Compound	Space group	Functional	Remark	Result
orthorhombic zirconium boride (Zr3B4)	Immm	r2SCAN	-	density of states at the Fermi level 0.41 per eV per atom
orthorhombic hafnium titanium arsenide (HfTi2As)	Cmcm	r2SCAN	-	Ti–As nearest-neighbor distance 2.59 angstrom; Hf–As nearest-neighbor distance 2.78 angstrom
amorphous C58H28Si14 (1.901 g/cm3)	-	r2SCAN+rVV10	a learned potential made the glass	Cahill-Watson-Pohl minimum thermal conductivity at T = 300 K 1.6 W/(m·K); high-temperature k_min from the Cahill model 2.3 W/(m·K); longitudinal wave velocity 8.87 km/s; v_T 5.12 km/s
tetragonal LiCdPS4	I-4	r2SCAN	-	hole effective mass in the ab plane 1.2 m0; m_h* along c 1.4 m0